At the r2SCAN level, Tl₂HfSi₂O₇ (P2₁/m) shows a mean Bader atomic volume of thallium of 26.8 Å^3, a mean Bader atomic volume of hafnium of 9.9 Å^3, a mean Bader atomic volume of silicon of 2.7 Å^3 and a mean Bader atomic volume of oxygen of 15.1 Å^3.
According to r2SCAN, RbH₂PO₂ (Pnma) has a mean Bader atomic volume of rubidium of 26.7 Å^3, a mean Bader atomic volume of hydrogen of 11.6 Å^3, a mean Bader atomic volume of phosphorus of 5.0 Å^3 and a mean Bader atomic volume of oxygen of 20.3 Å^3.